formula	theory	result
P63/mmc Ti(0001) on Fm-3m BaF2(111)	r2SCAN+rVV10	shortest distance across 2.13 Å; interface dipole 3.18 eV
Pnma Cr3C2(001) on Fd-3m C(100)	r2SCAN+rVV10	shortest distance across 1.49 Å
orthorhombic PtSi(100)/tetragonal HfO2(101) interface	r2SCAN+rVV10	shortest distance across 1.67 Å; interface dipole 0.82 eV
cubic MgAl2O4(100)/tetragonal LiOH(001) interface	r2SCAN+rVV10	shortest distance across 1.56 Å
tetragonal BaHfN2(001)/cubic InP(100) interface	r2SCAN+rVV10	shortest distance across 1.72 Å; interface dipole -4.81 eV
tetragonal InGaSb2(001) [zincblende (100)]/cubic CdSe(100) interface, lattice match 3	r2SCAN+rVV10	shortest distance across 2.68 Å
cubic ScSe(100)/rock-salt MgO(100) interface	r2SCAN+rVV10	shortest distance across 3.11 Å; interface dipole 0.125 eV
cubic ScAl3(110)/tetragonal ZnSiAs2(101) interface	r2SCAN+rVV10	shortest distance across 2.38 Å; interface dipole -0.80 eV
cuprite Cu2O(110)/rhombohedral TlBiS2(10-14) interface	r2SCAN+rVV10	shortest distance across 2.13 Å
fcc Al(100)/tetragonal K2PdCl4(111) interface	r2SCAN+rVV10	shortest distance across 2.18 Å; interface dipole -0.447 eV
Im-3m W(110) on P21/c Ba3As14(011)	r2SCAN+rVV10	shortest distance across 2.47 Å; interface dipole 0.41 eV
tetragonal Nb3B2(100)/cubic Ca3SnO(110) interface	r2SCAN+rVV10	shortest distance across 2.55 Å; interface dipole 1.90 eV
Fm-3m Ni(100) on R-3m NiCl2(0001)	r2SCAN+rVV10	shortest distance across 2.29 Å; interface dipole -0.0533 eV
tetragonal SrGa4(112)/hexagonal GdInO3(10-10) interface	r2SCAN+rVV10	shortest distance across 1.99 Å; interface dipole 0.65 eV
fcc Pd(111)/orthorhombic ScAlO3(100) interface	r2SCAN+rVV10	shortest distance across 2.11 Å; interface dipole 0.989 eV
orthorhombic Ni3B(010)/rhombohedral YOF(0001) interface	r2SCAN+rVV10	shortest distance across 1.98 Å; interface dipole 0.94 eV
trigonal GaPO4(0001)/hexagonal MoTe2(0001) interface	r2SCAN+rVV10	shortest distance across 2.78 Å
orthorhombic ScGe2(010)/orthorhombic InPO4(011) interface	r2SCAN+rVV10	shortest distance across 2.11 Å; interface dipole -3.12 eV
fcc Ag(111)/orthorhombic Ca2Si(011) interface, lattice match 2	r2SCAN+rVV10	shortest distance across 2.64 Å; interface dipole 2.19 eV
tetragonal TiAl(101)/trigonal SrMg2As2(0001) interface, lattice match 3	r2SCAN+rVV10	shortest distance across 2.67 Å; interface dipole 1.58 eV
brownmillerite Ba2In2O5(100)/zinc-blende AlSb(100) interface	r2SCAN+rVV10	shortest distance across 1.71 Å
orthorhombic Ir2Si(100)/orthorhombic In4Se3(100) interface	r2SCAN+rVV10	shortest distance across 2.44 Å; interface dipole 0.888 eV
monoclinic CuAl(001)/tetragonal InGaP2(100) [zincblende (110)] interface	r2SCAN+rVV10	shortest distance across 2.27 Å; interface dipole 0.02 eV
Im-3m Cs(110) on Fm-3m PbF2(110)	r2SCAN+rVV10	shortest distance across 2.80 Å; interface dipole -0.310 eV